## LaNi3ZnAl (#10)
DFT-r2SCAN results
energy above the hull (EAH): 56 meV atom⁻¹
crystal binding energy relative to isolated atoms: 4.23 eV per atom
density of states at the Fermi level: 0.66 per eV per atom
γ_bare: 9.36 mJ/(mol K²)
calculated density: 7.26 g/cm^3